HSE06 hybrid DFT gives N_C–F_i in 4H-silicon carbide a total spin moment for q = +2 of 0 μ_B and a total spin moment for q = 0 of 0 μ_B.
r2SCAN+U gives LaVP2O8 (C2) (300 K) a size of cubic forces relative to harmonic forces in per cent for classical thermal motion of 13, a percentage contribution of four-phonon processes to the scattering of heat-carrying phonons of 9 and a percentage contribution of tunneling to thermal conductivity of 11.
r2SCAN+rVV10 predicts that a monoclinic BiScO3 (010)/orthorhombic LaInO3 (100) junction has a W_sep of 2.56 J/m2 and a minimum interfacial distance of 2.03 angstrom.
r2SCAN+rVV10 gives C11H8ClN3O (P-1) an n-type DOS effective mass of 8.0 m_e, an effective density of states for electrons at T = 300 K of 5.7e+20 cm⁻³, a gap to the next-higher conduction band of 0.08 eV, an effective mass of holes of 4.4 m_e, an effective hole mass for density of states calculations of 5.2 m_e and a valence band effective density of states Nv at 300 K of 3e+20 cm⁻³.